Computed values

When a random alloy of Zn0.5Mg0.5TiO3 [No. 148] is calculated with r2SCAN, the E_mix is -1.0 meV/atom, the ΔH_mix/[x(1 − x)] is -0.020 eV per shared site, the crystallographic density D_x is 4.55 g/cm^3 and the excess volume relative to Vegard's law is 0.0 %.
When a Ni3P(101)/V2AlC(0001) junction is calculated with r2SCAN+rVV10, the ideal work of separation is 4.84 J/m2, the shortest nearest-neighbour distance across the interface is 2.33 Å and the Φ(Ni3P) − Φ(V2AlC) is -0.0247 eV.
We ran HSE06 on sodium hydrosulfide (NaHS) [No. 11] (on the lattice of NaHSe) and found that its computed bandgap energy is 3.9 eV.
When Rb2NaPaS4 [No. 10] is calculated with r2SCAN+rVV10, the average QTAIM atomic volume of Rb is 27.9 Å3, the average QTAIM atomic volume of Na is 9.3 Å3, the average QTAIM atomic volume of Pa is 19.2 Å3 and the average QTAIM atomic volume of S is 34.2 Å3.
We ran r2SCAN on Mg3Pt3In [No. 166] and found that its interband contribution to ε_2 at 3 eV is 8.3 and its interband contribution to ε_2 at 5 eV is 4.6.
When Lu4Hf3O12 [No. 2] is calculated with r2SCAN shifted to the HSE06 gap, the energy at which direct absorption first reaches 1 per micrometre is 6.25 eV, the computed onset–gap separation (E_onset − E_gap) is 0.05 eV, the energy at which direct absorption first reaches 10 per micrometre is 6.73 eV, the 589 nm absorption coefficient due to k-conserving transitions is 0.00 per μm and the ideal PCE at 0.5 μm absorber thickness (direct transitions only) is 0.0 %.
When Sc2Rh3O8 [No. 12] is calculated with HSE06, the computed smallest direct gap is 0.25 eV.
We ran r2SCAN+rVV10 with HSE06 band edges on HfSe2 on MoSi2N4 and found that its conduction band offset of HfSe2 with respect to MoSi2N4 is -1.174 eV.
When Ag2GaSbS4 [No. 31] is calculated with r2SCAN, the centroid of the occupied Sb 5s PDOS (E_VBM = 0) is -8.43 eV, the Sb 5p electron count per atom (filled states) is 2.4, the S 3p electron count per atom (filled states) is 4.7 and the centroid of the occupied S 3p PDOS (E_VBM = 0) is -2.88 eV.
When P-4m2 InGaSb2(001) [zincblende (100)] on F-43m CdSe(100), fit 3 is calculated with HSE06 (remark: not checked against measurements), the valence band offset of InGaSb2 with respect to CdSe is 1.35 eV and the conduction band offset of InGaSb2 with respect to CdSe is 0.07 eV.
We ran r2SCAN+rVV10 on ordered Ba0.8Ca0.2Te [No. 166] and found that its electron band mass is 0.39 m₀.
We ran HSE06 + SOC on electrons in InGa2F9 [No. 150] and found that its highest power factor normalised by the relaxation time at 300 K is 3.0 ×10¹⁰ W/(m K² s), its highest power factor normalised by the relaxation time at 600 K is 8.3 ×10¹⁰ W/(m K² s) and its highest power factor normalised by the relaxation time at 900 K is 15 ×10¹⁰ W/(m K² s).
We ran r2SCAN+U on Zr15VO32 [No. 1] and found that its E_hull is 17 meV/atom and its crystallographic density D_x is 5.69 g/cm^3.
We ran r2SCAN+rVV10 on Rb2InP2S7 [No. 12] and found that its energy separation between the two highest valence bands is 0.05 eV.
We ran r2SCAN on Cu3Au-type VIr3 and found that its intrinsic resistivity at 300 K is 11 micro-ohm cm.
When Ag2HgIrF8 [P2/m] is calculated with r2SCAN, the average QTAIM atomic volume of Ag is 19.4 Å3, the average QTAIM atomic volume of Hg is 20.9 Å3, the average QTAIM atomic volume of Ir is 12.4 Å3 and the average QTAIM atomic volume of F is 13.8 Å3.